Computed values

Calculations on a (110)-oriented BeGeN₂ surface in Pna2₁ (terminated by GeN over GeN and BeN) with r2SCAN yield a surface energy of 3.01 J/m².